First-principles data

## Hf₄SnPN₂ in P6̄m2
r2SCAN+SOC results
cell volume: 124.9 Å³
number of atoms in the cell: 8

## Rb₂Sb₂STeSe₂ in P1
PBEsol results
unit cell volume: 290.8 Å³
number of formula units Z: 1

## SrLaVO₄ in C2
r2SCAN+U results
unit cell volume (Z = 4): 380.0 Å³

## CdZn2SeTe2 in P2
PBEsol results
unit cell volume (6 atoms): 150.1 Å³

## Ti₃Nb₂V₂ in C2/m
r2SCAN results
unit-cell volume: 227.8 Å³
number of formula units Z: 2

## Pt₂B in P4/mmm
r2SCAN results
unit cell volume: 38.86 Å³
number of formula units Z: 1
volume per atom: 12.95 Å³

## La₂ScAl₃O₉ in Cmmm
PBE results
volume of the unit cell: 318.5 Å³
number of formula units Z: 2

## Mg2SnSiN4 in I-4
PET-MAD-S 1.6 (machine-learned potential) results
unit cell volume (16 atoms): 195.4 Å³

## Ru₂O₅ in C2/m
HSE03 results
cell volume V: 173.0 Å³
number of atoms in the cell: 14

## PbMg₂F₆ in P4/mmm
r2SCAN results
unit cell volume (9 atoms): 124.4 Å³
volume per atom: 13.82 Å³

## FePd in Pm3̄m
MEAM (force field) results
remark: not the ground state
cell volume: 26.27 Å³
number of atoms in the cell: 2

## FePt₅ in P3̄m1
EAM (force field) results
volume of the unit cell (6 atoms): 85.88 Å³

## BiTaO₄ in Cmmm
MACE-MPA-0 (machine-learned potential) results
unit-cell volume: 174.7 Å³
number of formula units Z: 2

## GdMn2Sb2 in P-3m1
PBE results
volume of the conventional unit cell: 124.7 Å³
number of formula units Z: 1
volume per atom: 24.95 Å³

## LaRh2Ga3 in P6/mmm
r2SCAN results
unit cell volume (Z = 1): 107.3 Å³

## Pd4Sb in I4/m
r2SCAN results
cell volume V: 159.3 Å³
number of formula units Z: 2